Computed values

1. NiHf2S4 (space group Fd-3m): r2SCAN LSPR quality factor −ε′/ε″ (λ = 633 nm) 0.08, solar-weighted absorptance of an optically thick sample 57 %, luminous transmittance of a 10 nm thick film 56 %, avg. Im ε_inter for λ from 800 to 2500 nm 21
2. SrRh2Ga2 (space group Fddd): r2SCAN LSPR quality factor −ε′/ε″ (λ = 633 nm) 0.13, solar-weighted absorptance of an optically thick sample 46 %, luminous transmittance of a 10 nm thick film 29 %, width of the hyperbolic region 0.00 eV, avg. Im ε_inter for λ from 800 to 2500 nm 38